Calculated properties

Crystal; Symmetry; Functional; Result
monoclinic Zr₂Ni₄AlSb; C2/m; DFT (PBEsol); "conventional cell volume 238.7 Å³; number of formula units Z 2"
tetragonal YAgSe₂; P4̄2₁m; DFT (PBEsol); unit cell volume (8 atoms) 187.6 Å³
orthorhombic LaPd₁₂B₆; Cmc2₁; r2SCAN meta-GGA; conventional cell volume (76 atoms) 1027 Å³
orthorhombic IrSn₄; Ccce; r2SCAN meta-GGA; "volume of the unit cell (Z = 4) 464.7 Å³; volume per atom 23.23 Å³"